| formula | space group | method | Re εr at 633 nm wavelength | dielectric loss factor ε″ at 633 nm wavelength |
|---|---|---|---|---|
| Ga₂Pd₂ScCa | No. 164 | r2SCAN meta-GGA | 0.54 | 11 |
| ordered Hf₀.₅Zr₀.₅PdAuIn | No. 115 | r2SCAN meta-GGA | 0.35 | 13 |
| ZnIr₅Mg₆ | No. 65 | r2SCAN meta-GGA | -11 | 18 |
| BiAg₂ | No. 227 | r2SCAN meta-GGA | -8.8 | 31 |